DFT results

At the DFT (r2SCAN) level, Hf₃GeSi (space group No. 65) shows a volume of the conventional unit cell (20 atoms) of 366.8 Å³ and a volume per atom of 18.34 Å³.
At the r2SCANh level, Be₂B₂O₅ (space group No. 5) shows a volume of the conventional unit cell (Z = 4) of 247.0 Å³.
At the rev-vdW-DF2 level, Sn2S3Se (space group C2/m) shows a volume of the conventional unit cell of 584.9 Å³ and a number of formula units Z of 4.
According to SevenNet-l3i5 (machine-learned potential), KCuMoN2 (space group P-4m2) has a volume of the conventional unit cell (Z = 1) of 82.92 Å³.
At the DFT (r2SCAN) level, Ni₂Ag₂W (space group No. 12) shows a volume of the conventional unit cell of 141.9 Å³ and a number of formula units Z of 2.
According to MACE-MPA-0+D3(BJ) (machine-learned potential), ordered K₀.₅Li₀.₅Ta₀.₅Nb₀.₅O₃ (space group No. 146) has a volume of the conventional unit cell (hexagonal axes, 30 atoms) of 374.4 Å³ and a volume per atom of 12.48 Å³.
At the r2SCAN+rVV10 level, RbSnCl3 (space group Pnma) shows a volume of the conventional unit cell (20 atoms) of 579.8 Å³ and a volume per atom of 28.99 Å³.
At the PET-OMat-S+D3(BJ) (machine-learned potential) level, laitakarite (Bi4Se3) (space group R-3m) shows a volume of the conventional unit cell (hexagonal axes, 21 atoms) of 627.1 Å³.
According to DFT (PBEsol), ZnHgC₄N₄S₄ (space group No. 82) has a volume of the conventional unit cell of 584.0 Å³, a number of formula units Z of 2 and a volume per atom of 20.86 Å³.
According to DFT (PBE), InSc₄Y₂N₇ (space group No. 160) has a volume of the conventional unit cell (hexagonal axes) of 531.3 Å³, a number of formula units Z of 3 and a volume per atom of 12.65 Å³.
At the rev-vdW-DF2 level, Sn₃Te₄ (space group No. 166) shows a volume of the conventional unit cell (hexagonal axes, 21 atoms) of 675.4 Å³.
At the DFT-LDA level, Ru₂LaGeP (space group No. 107) shows a volume of the conventional unit cell of 171.6 Å³, a number of formula units Z of 2 and a volume per atom of 17.16 Å³.